{"compound": "Zr2Pt3CuSi4", "space_group": "P-4m2, #115", "method": "r²SCAN", "4d orbital population per Zr atom (occupied states)": 3.1, "occupied Zr 4d band center relative to the Fermi level [eV]": -2.67, "5d orbital population per Pt atom (occupied states)": 8.9, "occupied Pt 5d band center relative to the Fermi level [eV]": -4.97, "3d orbital population per Cu atom (occupied states)": 9.7, "occupied Cu 3d band center relative to the Fermi level [eV]": -3.82}
{"compound": "RaHg4", "space_group": "I4/mmm, #139", "method": "r²SCAN", "5d orbital population per Hg atom (occupied states)": 10, "occupied Hg 5d band center relative to the Fermi level [eV]": -7.42}
{"compound": "Fe2Pd8Zn", "space_group": "C2/m", "method": "r²SCAN", "3d orbital population per Fe atom (occupied states)": 6.4, "occupied Fe 3d band center relative to the Fermi level [eV]": -3.96, "4d orbital population per Pd atom (occupied states)": 9.4, "occupied Pd 4d band center relative to the Fermi level [eV]": -2.86, "3d orbital population per Zn atom (occupied states)": 10, "occupied Zn 3d band center relative to the Fermi level [eV]": -7.08}
{"compound": "Cs2TiBr2F4", "space_group": "I4/mmm, #139", "method": "r²SCAN+rVV10", "5p orbital population per Cs atom (occupied states)": 6.0, "occupied Cs 5p band center relative to the valence band maximum [eV]": -6.11, "3d orbital population per Ti atom (occupied states)": 1.9, "occupied Ti 3d band center relative to the valence band maximum [eV]": -3.70, "4p orbital population per Br atom (occupied states)": 5.5, "occupied Br 4p band center relative to the valence band maximum [eV]": -0.62}
{"compound": "La3Ni2Ga3", "space_group": "C2/m, #12", "method": "r²SCAN", "4s orbital population per Ga atom (occupied states)": 1.2, "occupied Ga 4s band center relative to the Fermi level [eV]": -6.30, "4p orbital population per Ga atom (occupied states)": 2.1, "occupied Ga 4p band center relative to the Fermi level [eV]": -1.93}
{"compound": "stibivanite-2O (VSb2O5)", "method": "r²SCAN+U", "2p orbital population per O atom (occupied states)": 4.9, "occupied O 2p band center relative to the valence band maximum [eV]": -4.03}
{"compound": "SrScBS4", "space_group": "P2_1/m, #11", "method": "r²SCAN", "3d orbital population per Sc atom (occupied states)": 1.5, "2p orbital population per B atom (occupied states)": 2.3, "3p orbital population per S atom (occupied states)": 4.8, "occupied S 3p band center relative to the valence band maximum [eV]": -2.86}
{"compound": "Y3Pd2Sn3", "space_group": "Cmcm, #63", "method": "r²SCAN", "5p orbital population per Sn atom (occupied states)": 3.0, "occupied Sn 5p band center relative to the Fermi level [eV]": -2.68}
{"compound": "HfTi2TaN4", "space_group": "P2/m", "method": "r²SCAN", "2p orbital population per N atom (occupied states)": 4.2, "occupied N 2p band center relative to the Fermi level [eV]": -5.99}
{"compound": "ZrTi5Al3", "space_group": "P63/mcm", "method": "r²SCAN", "4d orbital population per Zr atom (occupied states)": 3.3, "occupied Zr 4d band center relative to the Fermi level [eV]": -1.60, "3d orbital population per Ti atom (occupied states)": 2.9, "occupied Ti 3d band center relative to the Fermi level [eV]": -1.28, "3p orbital population per Al atom (occupied states)": 2.6, "occupied Al 3p band center relative to the Fermi level [eV]": -2.21}
{"compound": "Fr2AgGa3F12", "space_group": "R-3m, #166", "method": "r²SCAN", "4d orbital population per Ag atom (occupied states)": 10, "occupied Ag 4d band center relative to the valence band maximum [eV]": -0.53, "4s orbital population per Ga atom (occupied states)": 0.4, "occupied Ga 4s band center relative to the valence band maximum [eV]": -7.81, "4p orbital population per Ga atom (occupied states)": 0.6, "occupied Ga 4p band center relative to the valence band maximum [eV]": -5.77}
{"compound": "Fe4Pd15Te", "space_group": "P4/mmm, #123", "method": "r²SCAN", "3d orbital population per Fe atom (occupied states)": 6.3, "occupied Fe 3d band center relative to the Fermi level [eV]": -4.15, "4d orbital population per Pd atom (occupied states)": 9.3, "occupied Pd 4d band center relative to the Fermi level [eV]": -2.93, "5s orbital population per Te atom (occupied states)": 1.8, "occupied Te 5s band center relative to the Fermi level [eV]": -12.37}
{"compound": "Ca2Rh4ZnGa3", "space_group": "P-4m2, #115", "method": "r²SCAN", "4d orbital population per Rh atom (occupied states)": 8.6, "occupied Rh 4d band center relative to the Fermi level [eV]": -2.13, "3d orbital population per Zn atom (occupied states)": 10, "occupied Zn 3d band center relative to the Fermi level [eV]": -7.08, "4s orbital population per Ga atom (occupied states)": 1.3, "occupied Ga 4s band center relative to the Fermi level [eV]": -6.69}
{"compound": "Rb2TlAlCl6", "space_group": "P2_1/c, #14", "method": "r²SCAN+rVV10", "4p orbital population per Rb atom (occupied states)": 6.0, "occupied Rb 4p band center relative to the valence band maximum [eV]": -9.09, "6s orbital population per Tl atom (occupied states)": 1.9, "occupied Tl 6s band center relative to the valence band maximum [eV]": -2.81, "6p orbital population per Tl atom (occupied states)": 0.8, "3p orbital population per Al atom (occupied states)": 1.6}
{"compound": "Ca11Re4O24", "space_group": "I4_1, #80", "method": "r²SCAN", "5d orbital population per Re atom (occupied states)": 3.9, "occupied Re 5d band center relative to the Fermi level [eV]": -6.93, "2p orbital population per O atom (occupied states)": 5.1, "occupied O 2p band center relative to the Fermi level [eV]": -4.38}
{"compound": "Au8Zn2Al", "space_group": "C2/m", "method": "r²SCAN", "5d orbital population per Au atom (occupied states)": 9.7, "occupied Au 5d band center relative to the Fermi level [eV]": -4.78, "3d orbital population per Zn atom (occupied states)": 10, "occupied Zn 3d band center relative to the Fermi level [eV]": -7.73, "3p orbital population per Al atom (occupied states)": 2.6, "occupied Al 3p band center relative to the Fermi level [eV]": -4.44}